First-principles data

We ran r2SCAN on rhombohedral O8 Pd3 in R-3, No. 148 (on the lattice of Ni3O8) and found that its DOS near E_F (about ±0.4 eV) is 0.473 states/eV per atom.
When hexagonal As2 Sc3 Se1 in P63/mmc, No. 194 (+3% uniaxial strain along [0001]) is calculated with r2SCAN, the DOS near E_F (about ±0.4 eV) is 0.338 states/eV per atom, the strain energy per atom is 7.556 meV per atom and the uniaxial stress (+ tensile, − compressive) is 3.923 GPa.
When rhombohedral Ag1 Pd4 in R-3m, No. 166 is calculated with AM05, the DOS near E_F (about ±0.4 eV) is 1.452 states/eV per atom.
We ran v2-sregTM on LaScW2Fe2 in Pmna (2 + 2 superlattice) and found that its DOS near E_F (about ±0.4 eV) is 0.968 states/eV per atom, its spin polarization near the Fermi level is -5.66 % and its max. atomic spin moment m_s is 0.943 Bohr magnetons.
When orthorhombic ordered Co5Si0.5Ge0.5 in Imm2, No. 44 is calculated with N12, the DOS near E_F (about ±0.4 eV) is 1.321 states/eV per atom, the spin polarization near the Fermi level is -46.64 % and the max. atomic spin moment m_s is 1.237 Bohr magnetons.
When orthorhombic Cu3 S4 Sr1 in Cmmm, No. 65 is calculated with r2SCAN, the DOS near E_F (about ±0.4 eV) is 0.301 states/eV per atom and the maximum zone-centre vibrational frequency of the computational cell is 355.2 cm⁻¹.
We ran PBEsol on monoclinic Cd5 S2 Se3 Sn1 Te1 in Cm, No. 8 (+1.5% shear strain between [010] and [100]) and found that its DOS near E_F (about ±0.4 eV) is 0.110 states/eV per atom, its strain energy per atom is 0.561 meV per atom and its shear stress τ is 0.538 GPa.
We ran r2SCAN on monoclinic Co1 Fe3 N4 in Pc, No. 7 and found that its DOS near E_F (about ±0.4 eV) is 0.525 states/eV per atom.
When hexagonal Al3 Ir1 Y2 in P63/mmc, No. 194 is calculated with HSEsol, the DOS near E_F (about ±0.4 eV) is 0.291 states/eV per atom.
We ran r²SCAN+D3(BJ)+SOC on a Se-on-Br substitution in monoclinic Br1 I1 Sc1 in P21/m, No. 11 (1 in 8) and found that its DOS near E_F (about ±0.4 eV) is 0.684 states/eV per atom.
We ran r²SCAN-L on LiMgYAg in F-43m (1 + 1 superlattice) and found that its DOS near E_F (about ±0.4 eV) is 0.829 states/eV per atom.
When Pd substituting for Au (next to 4 Al and 9 Au) in Au7Al5 in C2/m (1 in 21) is calculated with r2SCAN, the DOS near E_F (about ±0.4 eV) is 0.253 states/eV per atom.
When monoclinic ordered SrNiSn0.5Si1.5 in Cm, No. 8 is calculated with SG4, the DOS near E_F (about ±0.4 eV) is 0.458 states/eV per atom.
When a Bi-on-S substitution in 2H-niobium disulfide (1 in 16) is calculated with r²SCAN+SOC (remark: doubtful: the cells may differ in a second way, such as a distortion that only some of them made, so their differences needn't come from the stated change), the DOS near E_F (about ±0.4 eV) is 0.591 states/eV per atom.
When monoclinic ordered GdCoSi1.5Ge1.5 in C2, No. 5 is calculated with PBEsol+SOC, the DOS near E_F (about ±0.4 eV) is 0.435 states/eV per atom, the max. atomic spin moment m_s is 6.692 Bohr magnetons and the largest magnitude of the atomic orbital moment μ_L is 0.080 Bohr magnetons.
When cubic Pt7 Sc1 in Fm-3m, No. 225 is calculated with r²SCAN+SOC, the DOS near E_F (about ±0.4 eV) is 0.897 states/eV per atom.
When a neutral Pd vacancy defect (next to 4 Co and 8 Pd) in tetragonal Co1 Mn1 Pd6 in P4/mmm, No. 123 (32-atom cell) is calculated with PBEsol, the DOS near E_F (about ±0.4 eV) is 1.085 states/eV per atom, the spin polarization near the Fermi level is -34.70 %, the net magnetic moment of the simulation cell (spin only) is 31.05 Bohr magnetons and the max. atomic spin moment m_s is 3.969 Bohr magnetons.
When Nb substituting for Sc (next to 6 Ag, 2 Bi and 6 Sc) in Sc6Ag5Bi in C2/m (1 in 12) is calculated with HSE06, the DOS near E_F (about ±0.4 eV) is 0.563 states/eV per atom.
When tetragonal Ge2 Mn1 in P4/mmm, No. 123 (spins ferromagnetic) is calculated with PBEsol+SOC, the DOS near E_F (about ±0.4 eV) is 0.638 states/eV per atom, the max. atomic spin moment m_s is 0.681 Bohr magnetons and the largest magnitude of the atomic orbital moment μ_L is 0.007 Bohr magnetons.
We ran r2SCAN on trigonal C1 Si5 in P-3m1, No. 164 and found that its DOS near E_F (about ±0.4 eV) is 0.100 states/eV per atom.
We ran HSE06+D3(BJ) on LiSe5S3 in P1 and found that its DOS near E_F (about ±0.4 eV) is 0.225 states/eV per atom.
We ran BLYP on cubic Co1 Pd1 V6 in Pm-3, No. 200 and found that its DOS near E_F (about ±0.4 eV) is 1.282 states/eV per atom.
When an Ir-on-Co substitution in orthorhombic Co1 Nb1 Ta1 in Fmmm, No. 69 (1 in 12) is calculated with r2SCAN, the DOS near E_F (about ±0.4 eV) is 0.899 states/eV per atom.
We ran optB86b-vdW on a neutral Ni-on-Pt antisite in Fe3PtNi4 in I4/mmm (32-atom cell) and found that its DOS near E_F (about ±0.4 eV) is 0.903 states/eV per atom, its spin polarization near the Fermi level is -59.10 %, its net magnetic moment of the simulation cell (spin only) is 45.8 Bohr magnetons and its max. atomic spin moment m_s is 2.806 Bohr magnetons.